{"compound": "Cu2GaInSe4", "space_group": "No. 82", "method": "SevenNet-l3i5 (machine-learned potential)", "volume of the unit cell (16 atoms) [Å³]": 383.5}
{"compound": "lithium hexahydridoplatinate(IV)", "space_group": "No. 225", "method": "r²SCAN", "volume of the unit cell [Å³]": 299.5, "number of atoms in the cell": 36}
{"compound": "neptunium tetrachloride", "space_group": "No. 141", "method": "SevenNet-0 (machine-learned potential)", "volume of the unit cell (Z = 4) [Å³]": 534.2}
{"compound": "Ge2HfTa2", "space_group": "No. 127", "method": "r²SCAN", "volume of the unit cell [Å³]": 170.8, "number of formula units Z": 2}
{"compound": "AgSiTa3", "space_group": "No. 8", "method": "r²SCAN", "volume of the unit cell (Z = 32) [Å³]": 2702}
{"compound": "Al2Ni", "space_group": "No. 225", "method": "HISS", "volume of the unit cell (Z = 4) [Å³]": 177.3}
{"compound": "glauberite (sodium calcium sulfate)", "method": "r2SCAN0", "volume of the unit cell (Z = 4) [Å³]": 647.4}
{"compound": "Bi2Cu2O4SSeZr", "space_group": "No. 63", "method": "MACE-MPA-0 (machine-learned potential)", "volume of the unit cell [Å³]": 665.7, "number of atoms in the cell": 44, "volume per atom [Å³]": 15.13}
{"compound": "Ag5Ge", "space_group": "No. 12", "method": "HISS", "volume of the unit cell (Z = 2) [Å³]": 211.5, "volume per atom [Å³]": 17.63}
{"compound": "PtS8TiZr2", "space_group": "No. 10", "method": "MACE-MPA-0+D3(BJ) (machine-learned potential)", "volume of the unit cell [Å³]": 245.0, "number of atoms in the cell": 12}
{"compound": "SSc2Te2", "space_group": "No. 8", "method": "rev-vdW-DF2", "volume of the unit cell [Å³]": 522.7, "number of formula units Z": 4, "volume per atom [Å³]": 26.13}
{"compound": "Al5NiTi", "space_group": "No. 8", "method": "GGA-PBEsol", "volume of the unit cell [Å³]": 212.6, "number of atoms in the cell": 14}